Calculated properties

compound; space group; theory; result
Sc2Ru5B4; Pbam; DFT-r2SCAN; "imaginary part of the interband dielectric function at 3 eV 23; imaginary part of the interband dielectric function at 5 eV 15"
tetragonal Al₂CuS₄; I-42m, No. 121; DFT-r2SCAN; "imaginary part of the interband dielectric function at 3 eV 0.46; imaginary part of the interband dielectric function at 5 eV 2.6"
orthorhombic CaCdPt; Pnma, No. 62; DFT-r2SCAN; "imaginary part of the interband dielectric function at 0.5 eV 43; imaginary part of the interband dielectric function at 0.75 eV 39; imaginary part of the interband dielectric function at 1 eV 27; imaginary part of the interband dielectric function at 1.25 eV 21; imaginary part of the interband dielectric function at 1.5 eV 17; imaginary part of the interband dielectric function at 2 eV 15"
orthorhombic Ir₅TaZr₆; Cmmm, No. 65; DFT-r2SCAN; "imaginary part of the interband dielectric function at 3 eV 14; imaginary part of the interband dielectric function at 5 eV 13"